DFT results

| compound | symmetry | theory | zero-frequency electronic refractive index | ε_inf | refractive index at 589 nm | birefringence in the long-wavelength limit | birefringence (λ = 589 nm) | νd |
|---|---|---|---|---|---|---|---|---|
| BaSr4Au2O8 | I4/mmm | r2SCAN shifted to the HSE06 gap | 2.07 | 4.30 | 2.13 | 0.218 | 0.254 | 25 |